Calculated properties

crystal	space group	method	result
RuY<sub>2</sub>Si	#38	DFT (r2SCAN)	nearest-neighbour Ru–Si distance 2.43 Å; nearest-neighbour Y–Ru distance 2.92 Å; nearest-neighbour Y–Si distance 2.99 Å
NaAuH3	P-1	r²SCAN+rVV10 shifted to the HSE06 gap	n (λ = 589 nm, E at 26° to b) 2.05; principal index of refraction at λ = 589 nm with vibration direction 52° from c 2.56; refractive index at 589 nm in a direction 29° from the a axis 2.89